* Zn$_3$MgNa$_2$Rb$_2$P$_4$ (space group Fmm2): DFT-PBEsol cell volume 1091 Å³, number of formula units Z 4, volume per atom 22.74 Å³
* Al$_4$CuRh$_5$ (space group P4/mmm): DFT-r2SCAN cell volume 131.0 Å³, number of atoms in the cell 10
* Nb$_7$TiN$_8$ (space group Pmmm): MACE-MPA-0 (machine-learned potential) cell volume (Z = 1) 172.9 Å³
* ordered LaCuAl$_{2.5}$Ga$_{0.5}$ (space group Amm2): DFT-HSE06 cell volume 391.3 Å³, number of atoms in the cell 20
* FeTi (space group Pm$\bar{3}$m): HSEsol cell volume (Z = 1) 27.78 Å³
* ordered MgS$_{0.25}$Se$_{0.5}$Te$_{0.25}$ (space group C2): SevenNet-l3i5 (machine-learned potential) cell volume 1322 Å³, number of atoms in the cell 48
* Rh$_2$FeV$_3$ (space group Cmmm): DFT-r2SCAN cell volume (Z = 4) 320.9 Å³, volume per atom 13.37 Å³
* NbScMg$_2$O$_6$ (space group P4/mmm): DFT-r2SCAN cell volume (10 atoms) 125.2 Å³